According to r2SCAN, CaCuIn3 (I4mm) has an electronic DOS at the Fermi energy of 0.39 per eV per atom.

According to r2SCAN+rVV10, LaIn2Sb (P4/mmm, no. 123) has an intraband plasma frequency of 6.22 eV, an rms electron group velocity at EF of 8.76 ×10⁵ m/s, an interconnect figure of merit ρλ of 11.7 ×10⁻¹⁶ Ω m², a minimum plasma frequency of 5.99 eV, an ωp,max of 6.66 eV and a figure of merit ρλ along the optimal transport axis of 10.5 ×10⁻¹⁶ Ω m².

According to HSE06 + SOC, conduction-band electrons in Sr2CaBN3 (P4/mmm, no. 123) has a thermopower at 600 K for a doping level of 1e+18 cm⁻³ of -450 μV/K, a thermopower at 600 K for a doping level of 1e+19 cm⁻³ of -257 μV/K and a thermopower at 600 K for a doping level of 1e+20 cm⁻³ of -98 μV/K.

According to r2SCAN+rVV10, C8H6N4 (P-1, no. 2) has a hole effective mass along a direction 16° from [1−1−1] of 7.0 m₀, a hole effective mass along a direction 21° from [111] of 8.5 m₀ and a hole effective mass along a direction 4° from [01−1] of 41 m₀.